When Mg2NiCu in Fm-3m, No. 225 is calculated with DFT (PBEsol), the unit cell volume is 229.0 Å³ and the number of formula units Z is 4.
When ordered Cd0.5Hg0.5O in P4/mmm, No. 123 is calculated with optB88-vdW, the unit cell volume is 56.81 Å³, the number of atoms in the cell is 4 and the volume per atom is 14.20 Å³.
We ran DFT (PBE) on K2TaNbO6 in Fm-3m, No. 225 and found that its unit cell volume is 522.0 Å³ and its number of formula units Z is 4.
We ran r²SCAN+rVV10 on In3Ir5S12 in Imma, No. 74 and found that its unit cell volume (80 atoms) is 1610 Å³.
We ran r²SCAN+U on Ca4MgFe8O17 in C2, No. 5 and found that its unit cell volume is 708.6 Å³, its number of formula units Z is 2 and its volume per atom is 11.81 Å³.
When Ge4SSe2Te in C2/m, No. 12 is calculated with HISS, the unit cell volume is 362.0 Å³ and the number of formula units Z is 2.
We ran SCAN on rock-salt MgS in Fm-3m and found that its unit cell volume (Z = 4) is 140.4 Å³.
When La2CCl in R-3m, No. 166 is calculated with SevenNet-l3i5 (machine-learned potential), the unit cell volume (hexagonal axes) is 284.2 Å³, the number of formula units Z is 3 and the volume per atom is 23.68 Å³.
When CaMgS2 in P4/mmm, No. 123 is calculated with PET-OMAD-S (machine-learned potential), the unit cell volume (4 atoms) is 80.31 Å³ and the volume per atom is 20.08 Å³.
When EuIr2Ga8 in Pbam, No. 55 is calculated with DFT (r2SCAN), the unit cell volume is 764.7 Å³ and the number of atoms in the cell is 44.
When Sb2F5 in C2 is calculated with r²SCAN+rVV10, the unit cell volume (84 atoms) is 1359 Å³.
We ran DFT (r2SCAN) on Cs16K2Ti4O17 in P-1, No. 2 and found that its unit cell volume (39 atoms) is 991.0 Å³.
We ran DFT (r2SCAN) on Sr2ZnPtO6 in I4/m, No. 87 and found that its unit cell volume is 247.8 Å³ and its number of atoms in the cell is 20.
When Gd2TiAlO6 in P4/mmm, No. 123 is calculated with SevenNet-l3i5 (machine-learned potential), the unit cell volume (Z = 1) is 111.8 Å³ and the volume per atom is 11.18 Å³.
We ran DFT (r2SCAN) on Fe3Zn in Fm-3m, No. 225 and found that its unit cell volume (16 atoms) is 196.1 Å³.
When ZrNbN in P4/mmm, No. 123 is calculated with DFT (r2SCAN), the unit cell volume (Z = 3) is 128.2 Å³.
We ran DFT (r2SCAN) on Ag4CuIn3 in P3m1, No. 156 and found that its unit cell volume (Z = 1) is 152.0 Å³.
When Pt10GaSn in P-1, No. 2 is calculated with HSEsol, the unit cell volume is 181.0 Å³, the number of formula units Z is 1 and the volume per atom is 15.08 Å³.
When Au3Cu5 in Cmmm is calculated with DFT (PBEsol), the unit cell volume is 216.9 Å³, the number of atoms in the cell is 16 and the volume per atom is 13.56 Å³.
We ran optB86b-vdW on TaAgCo4 in F-43m and found that its unit cell volume is 295.7 Å³, its number of atoms in the cell is 24 and its volume per atom is 12.32 Å³.
When PtI4 in Cmmm, No. 65 is calculated with rev-vdW-DF2, the unit cell volume (10 atoms) is 332.7 Å³.
We ran r²SCAN+rVV10 on C11H13CuN5O4 in P-1 and found that its unit cell volume (68 atoms) is 619.5 Å³.
We ran hybrid DFT (HSE06) on HfZn2Ga in F222, No. 22 and found that its unit cell volume is 273.2 Å³, its number of formula units Z is 4 and its volume per atom is 17.07 Å³.
We ran DFT (r2SCAN) on ordered ZnSe0.8S0.2 in R3m, No. 160 and found that its unit cell volume (hexagonal axes, 30 atoms) is 662.4 Å³ and its volume per atom is 22.08 Å³.
When Sn3PbTe4 in Pm-3m, No. 221 is calculated with MACE-MPA-0 (machine-learned potential), the unit cell volume is 267.6 Å³ and the number of formula units Z is 1.
When Ruddlesden-Popper Sr2TiO4 in I4/mmm, No. 139 is calculated with PBE0, the unit cell volume is 188.9 Å³, the number of formula units Z is 2 and the volume per atom is 13.49 Å³.
When ScInTe3 in R3m, No. 160 is calculated with r²SCAN+rVV10, the unit cell volume (hexagonal axes) is 494.9 Å³ and the number of formula units Z is 3.
We ran DFT (r2SCAN) on TaLiS2 in P6_3/mmc, No. 194 and found that its unit cell volume (Z = 2) is 149.7 Å³ and its volume per atom is 18.71 Å³.
We ran MACE-MPA-0 (machine-learned potential) on ZrMoCN in P3m1, No. 156 and found that its unit cell volume is 46.60 Å³ and its number of atoms in the cell is 4.
When TiB in Pnma, No. 62 is calculated with PBE0, the unit cell volume (8 atoms) is 83.44 Å³.
When EuThTe6 in Amm2, No. 38 is calculated with r²SCAN+rVV10, the unit cell volume (Z = 2) is 504.0 Å³.
We ran DFT (PBE) on ZrTaOs2Ir4 in I4/mmm, No. 139 and found that its unit cell volume is 246.4 Å³ and its number of atoms in the cell is 16.